Simulation summary

When NbPt2Te6 (C2/m) is calculated with PBEsol, the volume of the conventional unit cell is 459.5 Å³ and the number of atoms in the cell is 18.
When Sn2SSe (R-3m) is calculated with rSCAN, the volume of the conventional unit cell (hexagonal axes) is 309.0 Å³ and the number of formula units Z is 3.
We ran r²SCAN on LaFe6Pd2InSb24 (R-3) and found that its volume of the conventional unit cell (hexagonal axes) is 2344 Å³ and its number of atoms in the cell is 102.
When Pb3GeSi10 (R3m) is calculated with r²SCAN, the volume of the conventional unit cell (hexagonal axes, 42 atoms) is 1009 Å³ and the volume per atom is 24.01 Å³.
When CuTaS3 (Pnma) is calculated with r2SCAN+D4, the volume of the conventional unit cell is 410.0 Å³ and the number of atoms in the cell is 20.
When TiWN (P3m1) is calculated with r²SCAN, the volume of the conventional unit cell (Z = 1) is 36.26 Å³.
We ran PBEsol on La6N4SeS (C2/m) and found that its volume of the conventional unit cell is 490.1 Å³, its number of formula units Z is 2 and its volume per atom is 20.42 Å³.
When K3Cu2NiBr9 (C2/m) is calculated with r2SCAN+U+rVV10, the volume of the conventional unit cell (Z = 2) is 808.2 Å³ and the volume per atom is 26.94 Å³.
We ran B3LYP on K23In(CN2)12 (Cm) and found that its volume of the conventional unit cell (120 atoms) is 2269 Å³ and its volume per atom is 18.91 Å³.
We ran PBEsol on PtLi2Cu4 (I4/mmm) and found that its volume of the conventional unit cell (Z = 2) is 187.0 Å³.
We ran HSE06 on Na2SiO3 (Cmc21) and found that its volume of the conventional unit cell (Z = 4) is 309.7 Å³.
When C4H8N10O4 (P21/c) is calculated with r2SCAN+rVV10, the volume of the conventional unit cell (Z = 2) is 483.6 Å³.
We ran PBEsol on TiZr3O8 (I-42m) and found that its volume of the conventional unit cell is 261.8 Å³ and its number of formula units Z is 2.
When ThSnOS2 (P4/nmm) is calculated with r2SCAN+rVV10, the volume of the conventional unit cell (Z = 2) is 207.2 Å³ and the volume per atom is 20.72 Å³.
We ran PET-OMAD-S (machine-learned potential) on CsRb3Br8 (Cm) and found that its volume of the conventional unit cell is 979.8 Å³ and its number of formula units Z is 2.
We ran r²SCAN on TiCu2Zn3 (P4/mmm) and found that its volume of the conventional unit cell is 80.46 Å³, its number of formula units Z is 1 and its volume per atom is 13.41 Å³.
When Y5As4Te (C2/m) is calculated with r2SCAN+rVV10, the volume of the conventional unit cell is 505.6 Å³ and the number of formula units Z is 2.
When W23RuRh48 (Pm) is calculated with r²SCAN, the volume of the conventional unit cell is 1026 Å³ and the number of atoms in the cell is 72.
When tetragonal LaVO4 (I41/amd) is calculated with PET-OMat-S+D3(BJ) (machine-learned potential), the volume of the conventional unit cell (24 atoms) is 367.3 Å³ and the volume per atom is 15.30 Å³.
We ran r²SCAN on pyrite-type GeN2 (Pa-3) and found that its volume of the conventional unit cell is 102.4 Å³, its number of formula units Z is 4 and its volume per atom is 8.530 Å³.
When Ca3Se2Te (P-3m1) is calculated with PBEsol, the volume of the conventional unit cell is 163.4 Å³ and the number of formula units Z is 1.
We ran r²SCAN on CaTa3O6 (Immm) and found that its volume of the conventional unit cell (40 atoms) is 481.2 Å³.
We ran r²SCAN on ZnHfO3 (R-3) and found that its volume of the conventional unit cell (hexagonal axes, 30 atoms) is 345.9 Å³.
We ran r2SCAN+rVV10 on CaMgGa2Al (I-4m2) and found that its volume of the conventional unit cell (Z = 2) is 206.6 Å³.